Task: estimate the r2SCAN+rVV10 result for potassium protactinium plutonium telluride (K3Pa2PuTe6) (C2/m, no. 12).
Answer: volume 36.0 Å³/atom

Task: estimate the DFT (PBEsol) result for tungsten sulfide (WS3) (Pm-3m, no. 221) (+1% axial strain in the [111] direction) (remark: doubtful: the k-mesh, or the interpolation on it, may be too coarse).
Answer: volume 25.1 Å³/atom